{"compound": "Cs6Au3BrCl2", "space_group": "C2/m", "method": "r2SCAN+rVV10", "principal EFG component Vzz at the Br site [×10²¹ V/m²]": 0.50, "η of the EFG at Br": 0.05, "size of the Br NMR quadrupolar coupling CQ [MHz]": 3.75, "highest nuclear quadrupole resonance frequency of bromine [MHz]": 1.87, "principal EFG component Vzz at the Cl site [×10²¹ V/m²]": 0.118, "η of the EFG at Cl": 0.37}